Computed values

- C1 Si2 Sn5 [P3m1, No. 156]: DFT (LDA) volume of the unit cell 200.2 Å³, number of atoms in the cell 8
- orthorhombic dicalcium germanide: rVV10 unit cell volume (12 atoms) 335.6 Å³, volume per atom 27.97 Å³
- BiSeBr [P63mc]: SCAN+rVV10 conventional cell volume 189.5 Å³, number of atoms in the cell 6
- Bi1 Mg2 Pt2 Sb1 [P21/m, No. 11]: DFT (r2SCAN) unit-cell volume 254.2 Å³, number of formula units Z 2, volume per atom 21.18 Å³
- Ce2 Co1 Se4 [P21, No. 4]: DFT (r2SCAN) conventional cell volume (Z = 2) 373.2 Å³
- NbRh2Al3 [P4/mmm]: DFT (LDA) volume of the unit cell 83.89 Å³, number of formula units Z 1
- Bi3 Ca5 O12 [P-62m, No. 189]: DFT (r2SCAN) unit cell volume 276.6 Å³, number of atoms in the cell 20, volume per atom 13.83 Å³
- terbium sesquibromide [C2/m, No. 12]: r2SCAN+rVV10 volume of the conventional unit cell 588.4 Å³, number of formula units Z 4
- Se1 Te2 Zn3 [Cc, No. 9]: hybrid DFT (HSE06) cell volume V 646.8 Å³, number of formula units Z 4
- Hf2 O6 Ti1 [Pbcn, No. 60]: DFT (r2SCAN) unit-cell volume (36 atoms) 413.6 Å³, volume per atom 11.49 Å³
- Fe2 Si2 Y1 [I4/mmm, No. 139]: DFT-PBEsol cell volume V (Z = 2) 144.9 Å³, volume per atom 14.49 Å³
- Tb3FeB7 [Cmcm]: DFT-PBE cell volume (44 atoms) 504.2 Å³
- Ag5In3Sn4 [Pmm2]: DFT-PBE unit-cell volume 278.3 Å³, number of atoms in the cell 12
- Au2 Er1 Sn1 [I4/mmm, No. 139]: DFT-PBEsol unit cell volume 165.8 Å³, number of formula units Z 2
- silicon carbide [P3m1, No. 156]: PET-OMat-S (machine-learned potential) conventional cell volume (6 atoms) 65.39 Å³, volume per atom 10.90 Å³
- Au2 Ge2 La1 [I4/mmm, No. 139]: SCAN volume of the conventional unit cell 205.5 Å³, number of atoms in the cell 10